Computed values

According to HSE, Nb1 O4 Rb3 (I-42m) (+4.5% biaxial strain in the (100) plane) has a calculated band gap of 4.6 eV.

At the GGA-PBEsol level, As1 Sc2 Se1 (P63/mmc) (on the lattice of Sc2AsTe) shows a calculated band gap of 0.0 eV.

According to HSE, Gd2 S5 U1 (Pnma) has a calculated band gap of 1.6 eV.

According to HSE, Al4 Ni3 O9 (Cm) has a calculated band gap of 4.8 eV.

According to r²SCAN, Au5 Sn1 Zn1 (P4/mmm) has a calculated band gap of 0.0 eV.

At the PBEsol+U level, F6 Mo1 Sr1 (P312) shows a calculated band gap of 1.9 eV.

According to HISS, the (11-20) surface of Cd4ZnS5 (R3m) (6.1 Å film) has a calculated band gap of 3.3 eV.

According to HSE, Cu1 Ho1 S2 (Pnma) (remark: 4f levels left out) has a calculated band gap of 2.6 eV.

According to HSE, Ac1 Cl1 I2 (Cmcm) has a calculated band gap of 4.0 eV.

According to HSE, Mg6 O8 V1 (Fm-3m) has a calculated band gap of 3.0 eV.

At the OFR2 level, Hg2 S2 Se1 Zn1 (I4mm) (on the lattice of Cd2ZnS2Se) shows a calculated band gap of 0.0 eV.

According to HSE12+SOC, BaSr2ZrAl2O9 (P-3m1) has a calculated band gap of 0.0 eV.

At the HSE level, Mg1 Ru4 Si3 (P4/mmm) shows a calculated band gap of 0.0 eV.

According to r²SCAN, As2 Cd1 Na4 (R-3m) has a calculated band gap of 0.8 eV.

At the HSEsol level, In2TeS4 (I4/m) shows a calculated band gap of 2.4 eV.

According to r²SCAN, Cu1 P1 Zr2 (P21/m) has a calculated band gap of 0.0 eV.